First-principles data

tristrontium dibismuthide (Sr3Bi2) (R-3c) by PET-MAD-S 1.6 (machine-learned potential) -> cell volume (hexagonal axes) 1372 Å³, number of formula units Z 6